When I2Sn (P6_3mc, #186) is calculated with r2SCAN+rVV10, the m*_DOS (electrons) is 0.45 m_e, the CB effective density of states at 300 K is 7.5e+18 cm⁻³, the energy separation to the next conduction band is 0.06 eV, the hole mass is 0.92 m_e, the hole DOS mass mdh is 1.0 m_e and the VB effective density of states at 300 K is 2.5e+19 cm⁻³.